Computed values

Calculations on MgVO₃ (Cmcm, no. 63) with r2SCAN meta-GGA yield a volume of the unit cell (Z = 4) of 201.2 Å³.
With PET-OMat-S (machine-learned potential), we obtain for MgGeV₂O₈ (Amm2, no. 38) a volume of the unit cell of 284.9 Å³, a number of formula units Z of 2 and a volume per atom of 11.87 Å³.
With SevenNet-0 (machine-learned potential), we obtain for TaGe (F4̄3m, no. 216) a volume of the unit cell (8 atoms) of 195.3 Å³.
Calculations on Ti₂WCu (Fm3̄m, no. 225) with MS-B86bl yield a volume of the unit cell of 240.2 Å³, a number of formula units Z of 4 and a volume per atom of 15.01 Å³.
Calculations on Ta₂MoH₂ (C2/m, no. 12) with r2SCAN meta-GGA yield a volume of the unit cell of 112.9 Å³, a number of formula units Z of 2 and a volume per atom of 11.29 Å³.
Calculations on MnFePt₆ (P4/mmm, no. 123) with PET-OMat-S (machine-learned potential) yield a volume of the unit cell (8 atoms) of 120.2 Å³ and a volume per atom of 15.02 Å³.
Calculations on Li2TiF6 (P-31c) with r2SCAN meta-GGA yield a volume of the unit cell (Z = 6) of 1052 Å³.
Calculations on PdPtSe₂ (P4₂/m, no. 84) with r2SCAN meta-GGA yield a volume of the unit cell (Z = 4) of 318.9 Å³ and a volume per atom of 19.93 Å³.
Calculations on Zr₂MnZn (Fm3̄m, no. 225) with r2SCAN meta-GGA yield a volume of the unit cell of 301.1 Å³ and a number of formula units Z of 4.
With DFT (PBE), we obtain for MgZnO₂ (Cm, no. 8) a volume of the unit cell of 392.9 Å³ and a number of atoms in the cell of 32.
Calculations on HfTi₂SiO₈ (Pmm2, no. 25) with MACE-MPA-0 (machine-learned potential) yield a volume of the unit cell of 140.6 Å³ and a number of atoms in the cell of 12.
Calculations on GaAlN₂ (R3m, no. 160) with DFT (PBEsol) yield a volume of the unit cell (hexagonal axes) of 131.3 Å³ and a number of formula units Z of 3.